First-principles data

| crystal | symmetry | method | result |
|---|---|---|---|
| Cs$_{4}$CdNi$_{3}$F$_{12}$ | #166 | r2SCAN meta-GGA | unit-cell volume (hexagonal axes, 60 atoms) 998.7 Å³ |
| La2Co2PbSi | P4mm | r2SCAN+rVV10 | cell volume V (Z = 1) 136.1 Å³ |